Calculated properties

KY2NbO6 (C2/m) by DD-RSH-CAM -> theoretical band gap 6.9 eV
LaBiO4 (C2/c), interstitial La by r2SCAN with HSE06 band edges (remark: further charges may be stable) -> transition level above valence band (+3/+1) 1.86 eV
ZnMoN₂ (P6₃/mmc, hexagonal), +0.75% (101̄0) biaxial strain by r²SCAN -> theoretical band gap 0.4 eV
chalcopyrite BeGeN₂, Dy-for-Ge substitution, at the chemical potentials of the host's decomposition phases by r2SCAN with HSE06 band edges (remark: further charges may be stable) -> formation energy with Fermi level at valence band top (charge 0) 4.74 eV, formation energy with Fermi level at valence band top (charge -1) 5.87 eV
quartz-type GeO₂, vacant O site adjacent to a F-for-O substitution by HSE06 (remark: F_O–v_O(+3) may not be converged) -> transition level above valence band (+3/+1) 2.09 eV, transition level below conduction band (+3/+1) 3.38 eV
Sr₂AgCuS₂F₂ (P4̄m2, tetragonal) by r²SCAN (remark: has imaginary modes) -> most imaginary phonon frequency -66 cm-1, highest phonon frequency 389 cm-1, highest longitudinal phonon frequency at gamma 389 cm-1
Hf₂Mn (P3̄m1, trigonal) by r²SCAN -> electrons per atom (filled shells, Hf 5d) 3.2, band centre from the Fermi level (filled shells, Hf 5d) -1.95 eV, electrons per atom (filled shells, Mn 3d) 5.5, band centre from the Fermi level (filled shells, Mn 3d) -3.02 eV
Sr2GaSbO6 (I4/m), Sr vacancy by r2SCAN with HSE06 band edges -> emission width at 300 K (electron capture at charge -1) 0.63 eV
SrTe₃O₈(110) surface (P4₂/m, tetragonal), terminated by a half-occupied layer of Sr over O, from the bulk band edges by HSE06 -> surface electron affinity 2.0 eV
Pt(100) (Fm3̄m)/BN(110) (F4̄3m) Schottky contact by r2SCAN+rVV10 with HSE06 band edges (remark: this method failed a lab check: a barrier's change between two metals on one substrate) -> electron barrier 3.28 eV, hole barrier 2.51 eV
NaBaBSe3 (C2/m) by r2SCAN+rVV10 shifted to the HSE06 gap -> refractive index at 589 nm (at 35° from c) 2.09, refractive index at 589 nm (along b) 2.46, refractive index at 589 nm (at 20° from a) 2.46
Rb3Ca2RhO6 (C2/m) by HSE06 -> theoretical least direct gap 1.72 eV
Na₂S(111) (Fm3̄m) deposited on AlF₃(0001) (R3̄c) by r2SCAN+rVV10 -> work of separation 0.99 J/m², shortest distance across 2.20 Å, interface dipole -2.44 eV
YNiGa3 (Pnma) by r²SCAN -> volume 17 Å³ per atom
Bi₂ZrTiO₇ (P4₁, tetragonal) by HSEsol -> theoretical least direct gap 3.98 eV, theoretical band gap with spin-orbit coupling 3.51 eV, density 7.55 g/cm³, energy above competing phases 45 meV/atom
Sn₄AsP₃ (R3̄, rhombohedral) by HSE06 -> theoretical least direct gap 0.98 eV